CuCoTi2 (space group #123) by DFT (r2SCAN) -> absorption of a small sphere in water (400 to 700 nm) 12 μm²/μm³, absorption of a small sphere in water (700 to 1350 nm) 7.3 μm²/μm³
Hf6AlBi2 (space group P-62m) by DFT (r2SCAN) -> absorption of a small sphere in water (400 to 700 nm) 14 μm²/μm³, absorption of a small sphere in water (700 to 1350 nm) 3.7 μm²/μm³
Zn8Cu6Ge (space group #148) by DFT (r2SCAN) -> absorption of a small sphere in water (400 to 700 nm) 16 μm²/μm³, absorption of a small sphere in water (700 to 1350 nm) 3.5 μm²/μm³
Ti4PN2S (space group #187) by DFT (r2SCAN) -> absorption of a small sphere in water (400 to 700 nm) 18 μm²/μm³, absorption of a small sphere in water (700 to 1350 nm) 4.6 μm²/μm³
PdCaSb (space group #187) by DFT (r2SCAN) -> absorption of a small sphere in water (400 to 700 nm) 15 μm²/μm³, absorption of a small sphere in water (700 to 1350 nm) 17 μm²/μm³
NiAgF2 (space group #166) by r²SCAN+U+rVV10 -> absorption of a small sphere in water (400 to 700 nm) 46 μm²/μm³, absorption of a small sphere in water (700 to 1350 nm) 4.5 μm²/μm³
Bi4La5Se (space group #71) by r²SCAN+rVV10 -> absorption of a small sphere in water (400 to 700 nm) 11 μm²/μm³, absorption of a small sphere in water (700 to 1350 nm) 3.4 μm²/μm³
InNb5 (space group #123) by DFT (r2SCAN) -> absorption of a small sphere in water (400 to 700 nm) 13 μm²/μm³, absorption of a small sphere in water (700 to 1350 nm) 3.6 μm²/μm³
YNi2Ga3 (space group P6/mmm) by DFT (r2SCAN) -> absorption of a small sphere in water (400 to 700 nm) 17 μm²/μm³, absorption of a small sphere in water (700 to 1350 nm) 4.5 μm²/μm³
Rh2BaGe2 (space group #70) by DFT (r2SCAN) -> absorption of a small sphere in water (400 to 700 nm) 21 μm²/μm³, absorption of a small sphere in water (700 to 1350 nm) 10 μm²/μm³
Ti6Si2S (space group #189) by DFT (r2SCAN) -> absorption of a small sphere in water (400 to 700 nm) 15 μm²/μm³, absorption of a small sphere in water (700 to 1350 nm) 3.6 μm²/μm³
Rh2ZrSi2 (space group #139) by DFT (r2SCAN) -> absorption of a small sphere in water (400 to 700 nm) 19 μm²/μm³, absorption of a small sphere in water (700 to 1350 nm) 4.7 μm²/μm³